Computed values

* KNaO (P4/nmm): r²SCAN mass per unit volume 2.67 g/cm^3, energy relative to the most stable decomposition products 2 meV/atom, atomization energy per atom 2.85 eV per atom
* ScTaS₄ (I4̄, no. 82): r²SCAN mass per unit volume 3.36 g/cm^3
* CaSnH (P4/nmm, no. 129): GGA-PBEsol mass per unit volume 4.52 g/cm^3, density of states at the Fermi level 0.17 per eV per atom
* Ca₃LuGeSi₅ (Amm2, no. 38): r²SCAN mass per unit volume 4.02 g/cm^3, energy relative to the most stable decomposition products 59 meV/atom, atomization energy per atom 4.30 eV per atom, density of states at the Fermi level 0.34 per eV per atom
* MnRhN (P4/mmm, no. 123): r²SCAN mass per unit volume 8.62 g/cm^3, atomization energy per atom 4.83 eV per atom, density of states at the Fermi level 0.442 per eV per atom
* ScPd₂Bi (Fm3̄m, no. 225): r²SCAN mass per unit volume 10.30 g/cm^3, energy relative to the most stable decomposition products 113 meV/atom, atomization energy per atom 4.31 eV per atom, density of states at the Fermi level 0.32 per eV per atom
* Na3VS4 (P-43n): r²SCAN+rVV10 mass per unit volume 2.11 g/cm^3, energy relative to the most stable decomposition products 88 meV/atom, atomization energy per atom 3.73 eV per atom
* SrMnCl₄ (I4₁/a, no. 88): r²SCAN+U+rVV10 mass per unit volume 3.04 g/cm^3, energy relative to the most stable decomposition products 20 meV/atom
* Mo₃Se₂S₄ (Amm2, no. 38): r²SCAN mass per unit volume 4.76 g/cm^3, energy relative to the most stable decomposition products 12 meV/atom, atomization energy per atom 4.64 eV per atom
* Rb₂PbCl₆ (Fm3̄m, no. 225): r²SCAN+rVV10 mass per unit volume 3.78 g/cm^3, energy relative to the most stable decomposition products -46 meV/atom, atomization energy per atom 3.04 eV per atom
* Tl₂Fe₂O₃(OH)₄·H₂O (P1, no. 1): r²SCAN+U+rVV10 mass per unit volume 5.44 g/cm^3, energy relative to the most stable decomposition products 100 meV/atom
* SrHgO2 (R-3m): GGA-PBEsol (remark: doubtful) mass per unit volume 6.622 g/cm^3, c lattice constant 19.01 Å